r2SCAN run on Nb₂CaO₄ in Pbcm finished: Debye mean of the sound speeds = 3.95 km/s, highest sound speed in any direction = 8.32 km/s, lowest sound speed in any direction = 2.00 km/s, acoustic impedance of a polycrystal = 37.6 MRayl, least lattice thermal conductivity at 300 K by Cahill's model = 1.20 W/(m K)
PBE run on Au₂LaNaSi₂ in P-3m1 (remark: metallic, and in good metals electrons carry most of the heat) finished: Debye mean of the sound speeds = 1.97 km/s, highest sound speed in any direction = 4.18 km/s, lowest sound speed in any direction = 1.29 km/s, acoustic impedance of a polycrystal = 24.5 MRayl, least lattice thermal conductivity at 300 K by Cahill's model = 0.47 W/(m K)
r2SCAN+rVV10 run on α-gallium germanium telluride finished: Debye mean of the sound speeds = 2.06 km/s, highest sound speed in any direction = 4.35 km/s, lowest sound speed in any direction = 1.44 km/s, acoustic impedance of a polycrystal = 18.0 MRayl, least lattice thermal conductivity at 300 K by Cahill's model = 0.43 W/(m K)
r2SCAN+rVV10 run on CdRbSb in P-6m2 finished: Debye mean of the sound speeds = 1.94 km/s, highest sound speed in any direction = 3.95 km/s, lowest sound speed in any direction = 1.41 km/s, acoustic impedance of a polycrystal = 14.9 MRayl, least lattice thermal conductivity at 300 K by Cahill's model = 0.33 W/(m K)